oxovanadium(IV) hydroxide (VO(OH)2) in #15 / r2SCAN+U+rVV10 fit to orders, mean field / Curie temperature TC in the mean-field approximation (energy-mapping method): 13 K